Calculated properties

When cubic Zr$_{4}$CN$_{3}$ (Pm$\bar{3}$m) is calculated with PET-OMAD-S (machine-learned potential), the unit cell volume is 96.08 Å³ and the number of atoms in the cell is 8.
When PbCuPdSe3 (P212121) is calculated with DFT (r2SCAN), the unit cell volume is 555.6 Å³, the number of atoms in the cell is 24 and the volume per atom is 23.15 Å³.
We ran DFT (r2SCAN) on orthorhombic Cr$_{6}$RuRh$_{5}$ (Immm) and found that its unit cell volume (Z = 2) is 325.7 Å³.
When YFe3Co2 (P6/mmm) is calculated with DFT (r2SCAN), the unit cell volume is 87.06 Å³ and the number of atoms in the cell is 6.
When TaRu3 (R-3m) is calculated with DFT (PBEsol), the unit cell volume (hexagonal axes) is 515.4 Å³ and the number of atoms in the cell is 36.
When Ti6Co5Ni (Immm) is calculated with DFT (r2SCAN), the unit cell volume (24 atoms) is 321.1 Å³.
We ran DFT (PBE) on Heusler Rh$_{2}$NiSn and found that its unit cell volume is 237.6 Å³ and its number of formula units Z is 4.
We ran r²SCAN0 on orthorhombic Rb$_{2}$HfO$_{3}$ (Cmcm) and found that its unit cell volume (Z = 4) is 459.1 Å³ and its volume per atom is 19.13 Å³.